DFT results

We ran r2SCAN+rVV10 on Pnma BiCuS2(100) on C2/c Bi2Ti4O11(100) and found that its work of interfacial separation is 0.53 J m-2, its d_min (film–substrate) is 2.19 Å and its interfacial dipole shift is 0.06 eV. We ran r2SCAN+rVV10 on P213 RhSi(100) on Pm-3m BaSnO3(100) (remark: this method failed a lab check: work of separation) and found that its work of interfacial separation is 1.62 J m-2. We ran r2SCAN+rVV10 on SrNb₂O₆(010) (P2₁/c)/CuAlSe₂(110) (I4̄2d) and found that its work of interfacial separation is 0.71 J m-2, its d_min (film–substrate) is 1.78 Å and its interfacial dipole shift is -1.12 eV. When SnO₂(100) (P4₂/mnm)/KZnF₃(110) (Pm3̄m) is calculated with r2SCAN+rVV10, the work of interfacial separation is 1.63 J m-2, the d_min (film–substrate) is 1.93 Å and the interfacial dipole shift is 1.16 eV. When P63/mmc C(0001) on Fm-3m AcH2(111) is calculated with r2SCAN+rVV10, the work of interfacial separation is 0.802 J m-2, the d_min (film–substrate) is 2.94 Å and the contact potential difference (CPD) is 1.78 eV. When AgCl(100) (Fm3̄m)/Li₃TaO₄(001) (C2/c) is calculated with r2SCAN+rVV10, the work of interfacial separation is 0.51 J m-2, the d_min (film–substrate) is 2.40 Å and the interfacial dipole shift is 0.16 eV. We ran r2SCAN+rVV10 on Fm-3m BaTe(100) on F-43m LiAlSi(110) and found that its work of interfacial separation is 0.435 J m-2, its d_min (film–substrate) is 2.77 Å and its interfacial dipole shift is -0.836 eV. We ran r2SCAN+rVV10 on TiSi(001) with a TiN(001) overlayer and found that its work of separation (WoS) is 2.13 J m-2, its effective work of adhesion min(W_sep, 2γ_metal) is 2.13 J m-2, its angle of contact is 79 deg and its separation between the metal and substrate slabs is 1.90 Å.